First-principles data

Calculations on C2 Hf1 Se2 Zr3 (P3m1, #156) with r2SCAN meta-GGA yield a number of 5d electrons per hafnium atom in filled states of 2.9, a number of 4d electrons per zirconium atom in filled states of 2.9, an occupied Zr 4d band centre relative to EF of -3.46 eV, a number of 2p electrons per carbon atom in filled states of 3.3, an occupied C 2p band centre relative to EF of -3.65 eV and a number of 4p electrons per selenium atom in filled states of 4.6.
Calculations on a neutral Ge vacancy (VGe) (next to 4 Ni, 4 Pd and 1 Si) in Ge2 Ni2 Pd1 Si1 (P4mm, #99) (24-atom supercell, elemental reference states) with r2SCAN meta-GGA yield a ΔEf of -0.22 eV.
With r2SCAN meta-GGA, we obtain for F8 Ge1 Zn3 (Cm, #8) a theoretical dE_g^dir/d ln V of 0.24 eV and a bulk modulus under hydrostatic loading of 24.7 GPa.
With r²SCAN+rVV10, we obtain for Ge2 S1 Te2 (150) (Cmc21, #36) (Ge2TeS termination above 2 Te) a specific surface energy of 0.28 J/m^2.
With HSE06 hybrid DFT, we obtain for a random solid solution of CuB0.375Ga0.625Se2 (I-42d, #122) a theoretical electronic band gap Eg with SOC included of 1.77 eV.
With r²SCAN+rVV10, we obtain for the FeAl3Si2(001)/BaSnO3(110) interface, fit 2 (remark: this method failed a lab check: work of separation) a work of separation (WoS) of 2.95 J/m^2.
With r²SCAN+rVV10 shifted to the HSE06 gap, we obtain for K3TaSe2S2 (Fmm2) an energy at which direct absorption first reaches 1 per micrometre of 3.17 eV, a theoretical optical absorption onset relative to Eg of 0.03 eV, an energy at which direct absorption first reaches 10 per micrometre of 3.51 eV, a 589 nm absorption coefficient due to k-conserving transitions of 0.00 per μm and an ideal solar conversion efficiency of a 0.5 micron thick PV cell without phonon-assisted absorption of 2.9 %.
Calculations on Ca2 Ir2 La1 (Immm, #71) with r2SCAN meta-GGA yield a volume of 24.3 Å^3/atom.
Calculations on a P substitutional on Se (PSe) (site 2 of 2) in Hg4 S1 Se3 (Pmn21, #31) (on 1 of 12 sublattice sites) with DFT-LDA (remark: doubtful: it includes the strain energy of another functional's geometry) yield a ΔE_sub of 1.17 eV.
With r2SCAN meta-GGA, we obtain for In5 Pt1 (P21/m, #11) a Fermi-level DOS projected onto Pt 5d orbitals (per eV per Pt atom) of 0.20, a Fermi-level DOS projected onto In 5s orbitals (per eV per In atom) of 0.11 and a Fermi-level DOS projected onto In 5p orbitals (per eV per In atom) of 0.29.
Calculations on Mo2 Se6 W1 (Cm, #8) with HSE06+D3 yield a theoretical minimum vertical band gap of 1.716 eV.
With r2SCAN meta-GGA, we obtain for Au6 Rb2 Si1 Sn1 (R3m, #160) a ΔEf of -0.29 eV atom⁻¹.
Calculations on Cd1 Pb4 S1 Te4 (R-3m, #166) (4 GPa) with r2SCAN meta-GGA yield a lowest zone-center optical phonon frequency (negative if imaginary) of 35.67 1/cm.
Calculations on Hf1 Nb5 (Cmmm, #65) with r2SCAN meta-GGA yield a Fermi-level DOS projected onto Hf 5d orbitals (per eV per Hf atom) of 1.24 and a Fermi-level DOS projected onto Nb 4d orbitals (per eV per Nb atom) of 1.28.
With r²SCAN+rVV10, we obtain for F (Cmce, #64) a mass per unit volume of 2.42 g/cm³, an E_hull (compound itself excluded from the hull) of -93 meV per atom and an atomization energy per atom of 0.94 eV atom⁻¹. In experiments on F (solid), the cohesive energy is 0.84 eV per atom (0 K). In experiments on F2 (solid), the density is 1.9 g/cm³.
With HSE06 with spin–orbit coupling, we obtain for valence-band holes in C3H8CaNO7P (P21, #4) (remark: The holes are so heavy that they may hop rather than move in bands, which the calculation assumes) a Seebeck coefficient at 900 K and a carrier concentration of 1e+18 cm⁻³ of 812 μV/K, a Seebeck coefficient at 900 K and a carrier concentration of 1e+19 cm⁻³ of 614 μV/K, a Seebeck coefficient at 900 K and a carrier concentration of 1e+20 cm⁻³ of 415 μV/K and a Seebeck coefficient at 900 K and a carrier concentration of 1e+21 cm⁻³ of 214 μV/K.
Calculations on interstitial H in ScWN3 (P21/m) (in the growth that favours it most) with r²SCAN with HSE06 band edges (remark: further charges may be stable) yield a defect formation energy at the valence band maximum (q = +1) of -1.17 eV and a defect formation energy at the valence band maximum (q = -1) of 3.82 eV.
Calculations on Br6 Cu2 Hg1 Tl1 (R-3, #148) with r²SCAN+rVV10 yield a ΔEf of -0.47 eV atom⁻¹.
Calculations on Pt3In2Sb (C2/c) with r²SCAN+rVV10 yield a mass per unit volume of 12.86 g/cm³, an E_hull (compound itself excluded from the hull) of 7 meV per atom, an atomization energy per atom of 4.95 eV atom⁻¹ and an electronic DOS g(EF) of 0.37 per eV per atom.
With r2SCAN meta-GGA, we obtain for Al8 Bi1 Cd8 Sb7 Te8 (110) (P1, #1) a specific surface energy of 0.49 J/m^2.
Calculations on Co1 Fe2 (Cmmm, #65) with r2SCAN meta-GGA yield an avg. Bader charge (Fe) of 0.10 e and an avg. Bader charge (Co) of -0.19 e.
With r2SCAN meta-GGA, we obtain for CrMnB2 (Amm2) a stiffness coefficient c44 of 210 GPa, a stiffness coefficient c55 of 219 GPa and a stiffness coefficient c66 of 255 GPa.
Calculations on Cl5 Co1 La4 (C2/m, #12) with r²SCAN+rVV10 shifted to the HSE06 gap yield a refractive index at 50° from [001] at a wavelength of 589 nm of 2.45, a real part of the refractive index at 589 nm with the electric field 16° off the a axis of 2.74 and a refractive index nb at 589 nm of 2.95.
Calculations on Sr5Cr3O12Cl (P63) with r²SCAN+U yield a magnitude of CQ(Cl) of 5.44 MHz and a position of the highest-frequency peak in the chlorine NQR spectrum of 2.72 MHz.